Formula, Symmetry, Method, Remark, Result
monoclinic Al4GaP4Sb, "Cm, #8", PBE, -, cell volume V 449.4 Å³; number of formula units Z 2
monoclinic Br6NO2P, "C2/m, #12", r2SCAN+D3(BJ), -, cell volume V (Z = 2) 503.7 Å³
trigonal CaCu2LiP2, "P-3m1, #164", r²SCAN, -, cell volume V (6 atoms) 91.92 Å³
hexagonal Cd2Sc, "P6/mmm, #191", HSE06, -, cell volume V (Z = 1) 65.94 Å³
trigonal AgAlBeMgTe4, "P3m1, #156", r2SCAN+rVV10, -, cell volume V 220.9 Å³; number of atoms in the cell 8; volume per atom 27.61 Å³
orthorhombic Br2I2Th, "Imma, #74", r2SCAN+rVV10, -, cell volume V 722.4 Å³; number of formula units Z 4
CrIr, Cmmm, SevenNet-l3i5 (machine-learned potential), -, cell volume V 106.2 Å³; number of atoms in the cell 8; volume per atom 13.27 Å³
monoclinic AlHfO5Y, "C2/c, #15", PBE, -, cell volume V (Z = 4) 416.3 Å³
LaSb2FeO6, R3, PBEsol, doubtful, cell volume V (hexagonal axes) 437.8 Å³; number of formula units Z 3
VCrPt14, Imm2, SevenNet-0 (machine-learned potential), -, cell volume V 490.5 Å³; number of formula units Z 2; volume per atom 15.33 Å³
trigonal FePdPtTe6, "P312, #149", PBEsol, -, cell volume V (9 atoms) 209.7 Å³
MgZn3Se4, P-4m2, r²SCAN, -, cell volume V 187.9 Å³; number of formula units Z 1
monoclinic GeSiTi, "C2/m, #12", SevenNet-l3i5 (machine-learned potential), doubtful: it relaxed to a cell whose proportions differ from the given one's by over 8%, cell volume V 182.9 Å³; number of atoms in the cell 12; volume per atom 15.24 Å³
high quartz (O2Si), -, r²SCAN, -, cell volume V 123.0 Å³; number of atoms in the cell 9; volume per atom 13.67 Å³
tetragonal Fe2NNiPt, "P4/mmm, #123", r²SCAN, -, cell volume V 56.28 Å³; number of formula units Z 1
tetragonal Cr2H6Ti, "I4/mmm, #139", r²SCAN, -, cell volume V 125.1 Å³; number of formula units Z 2